First-principles data

ScKCs$_{2}$Sb$_{2}$ in Ibam | r²SCAN+rVV10 | cell volume 1012 Å³ | number of atoms in the cell 24 | volume per atom 42.18 Å³
AgSbS in Pmn2$_{1}$ | hybrid DFT (HSE06) | cell volume (Z = 2) 139.6 Å³
MnGaB in Cmmm | CHGNet 0.3.0 (machine-learned potential) | cell volume (Z = 4) 138.2 Å³
Rb2AgSbO4 in P21/m | DFT (PBEsol) | cell volume 330.1 Å³ | number of atoms in the cell 16